{"compound": "Ti-Mo-Cr compound TiMoCr4", "space_group": "#216", "method": "r²SCAN", "permittivity at 633 nm (ε1)": 7.9, "permittivity at 633 nm (ε2)": 54}
{"compound": "HfZr2IrAu2Al3", "space_group": "Amm2", "method": "r²SCAN", "unscreened plasma energy of free electrons [eV]": 2.76, "least unscreened plasma energy over polarisations [eV]": 2.07, "lowest plasmon [eV]": 15.87, "sunlight absorbed by an opaque piece [%]": 47, "daylight through a 10 nm film [%]": 25, "width of hyperbolic range [eV]": 0.00}
{"compound": "I-42d ZnSnAs2(110) on P-4m2 InGaAs2(100) [zincblende (110)]", "method": "r2SCAN+rVV10", "remark": "not checked against measurements", "valence offset (film less substrate) [eV]": 0.03, "conduction offset (film less substrate) [eV]": 0.07}
{"compound": "strontium iridium oxide (Sr2Ir3O9)", "space_group": "#197", "method": "r²SCAN", "magnetisation [T]": 0.12, "spin polarisation at Fermi level [%]": -23}
{"compound": "BiCGeSc4", "space_group": "#63", "method": "r²SCAN", "field gradient Vzz (Bi) [×10²¹ V/m²]": -14.8, "field gradient's asymmetry (Bi)": 0.26, "quadrupole coupling size (Bi) [MHz]": 151, "highest NQR line (Bi) [MHz]": 25.0}
{"compound": "strontium magnesium copper arsenide (Sr3Mg2Cu2As4)", "space_group": "#164", "system": "Li(Sr), site 2c at 0 0 0.27", "method": "HSE06", "transition level above valence band (0/-1) [eV]": 0.02, "transition level below conduction band (0/-1) [eV]": 0.98}
{"compound": "Y-Ir-Ag compound Y3IrAg2", "space_group": "#164", "method": "vdW-DF-C09", "density of states within about 0.2 eV of the Fermi level [states/eV per atom]": 0.683}
{"compound": "P4/mmm FePt(001) on Fd-3m MgAl2O4(110)", "method": "r2SCAN+rVV10", "shortest distance across [Å]": 2.01, "interface dipole [eV]": 1.08}
{"compound": "Ag-Al compound Ag7Al2", "space_group": "#164", "method": "r²SCAN", "formation energy [eV/atom]": -0.01}
{"compound": "Mg-Co-Ga compound MgCoGa", "space_group": "#47", "method": "r²SCAN", "states at the Fermi level per eV per atom of its element (Co 3d)": 0.019, "states at the Fermi level per eV per atom of its element (Ga 4s)": 0.00, "states at the Fermi level per eV per atom of its element (Ga 4p)": 0.006}
{"compound": "ZnTi5N6", "space_group": "C2/m", "method": "r²SCAN", "field gradient Vzz (Zn) [×10²¹ V/m²]": -0.19, "field gradient's asymmetry (Zn)": 0.69, "quadrupole coupling size (Zn) [MHz]": 0.573, "highest NQR line (Zn) [MHz]": 0.160}
{"compound": "holmium manganese silicide (HoMn2Si2)", "space_group": "#139", "method": "rev-vdW-DF2+U", "density of states within about 0.2 eV of the Fermi level [states/eV per atom]": 0.523, "spin polarisation near the Fermi level [%]": -4.83, "largest spin moment on one atom [μB]": 3.932}
{"compound": "molybdenum sulfide (Mo15S19)", "space_group": "#176", "method": "r²SCAN", "density [g/cm³]": 4.81, "energy above competing phases [meV/atom]": 73, "cohesive energy [eV/atom]": 4.88, "states at Fermi level [per eV per atom]": 0.52}
{"compound": "Y-Zr-Au compound YZrAu2", "space_group": "#38", "method": "r²SCAN", "nearest neighbours (Y–Au) [Å]": 2.90, "nearest neighbours (Zr–Au) [Å]": 2.93}
{"compound": "Bi2InRhO6", "space_group": "P21/c", "method": "r²SCAN", "hole mass (at 10° from [10−1]) [m_e]": 2.3, "hole mass (along b) [m_e]": 3.8, "hole mass (at 25° from [101]) [m_e]": 4.0}
{"compound": "defect chalcopyrite Al2HgSe4", "system": "p-type conduction", "method": "HSE06 + SOC", "Seebeck coefficient at 300 K (doping 1e+18 per cm³) [μV/K]": 574, "Seebeck coefficient at 300 K (doping 1e+19 per cm³) [μV/K]": 384, "Seebeck coefficient at 300 K (doping 1e+20 per cm³) [μV/K]": 228, "Seebeck coefficient at 300 K (doping 1e+21 per cm³) [μV/K]": 107}
{"compound": "HoCo3B2", "space_group": "P6/mmm", "system": "+1.5% uniaxial strain along [11-20]", "method": "PBEsol+SOC", "largest spin moment on one atom [μB]": 3.567, "lab value": "unstrained HoCo3B2 (phase not stated): ordered moment 5.08 μB (for Ho, 4.5 K, neutron diffraction)"}
{"compound": "BaIrGa3", "space_group": "Imma", "method": "r²SCAN", "reflectance (450 nm) [%]": 54, "reflectance (550 nm) [%]": 50, "reflectance (633 nm) [%]": 50, "reflectance (650 nm) [%]": 50}
{"compound": "hafnium aluminum nitride (Hf2AlN)", "space_group": "#71", "method": "PBEsol", "lowest optical phonon at the zone centre (negative if imaginary) [cm⁻¹]": 118.7}
{"compound": "Zr4Ta5Os2Al", "space_group": "Amm2", "method": "r²SCAN", "volume [Å³/atom]": 19.0}
{"compound": "hafnium tantalum boride (HfTaB2)", "space_group": "#38", "system": "partner: sapphire(0001), face: (1 1 0)", "method": "r²SCAN", "work of adhesion to sapphire(0001) by r2SCAN [J/m²]": 2.29}
{"compound": "nickel platinum arsenide (Ni5Pt6As)", "space_group": "#71", "method": "r²SCAN", "electrons per atom (filled shells, Ni 3d)": 8.7, "band centre from the Fermi level (filled shells, Ni 3d) [eV]": -1.98, "electrons per atom (filled shells, Pt 5d)": 9.0, "band centre from the Fermi level (filled shells, Pt 5d) [eV]": -3.76, "electrons per atom (filled shells, As 4s)": 1.7, "band centre from the Fermi level (filled shells, As 4s) [eV]": -11.97}
{"compound": "radium zirconium nitride (Ra2Zr6N9)", "space_group": "#162", "method": "r²SCAN", "density [g/cm³]": 7.10, "energy above competing phases [meV/atom]": 32, "cohesive energy [eV/atom]": 6.33, "states at Fermi level [per eV per atom]": 0.12}
{"compound": "Tb-V-Fe compound TbV4Fe8", "space_group": "#139", "method": "r²SCAN", "shear modulus [GPa]": 71.2, "Young's modulus [GPa]": 182, "Poisson ratio": 0.27, "density [g/cm³]": 7.63, "hydrostatic bulk modulus [GPa]": 134, "universal anisotropy index": 0.36}